Simulation summary

Task: estimate the PBEsol result for the (100) surface of TaNb2C3 [P4/nmm] (7.9 Å film).
Answer: specific surface energy 3.52 J m⁻²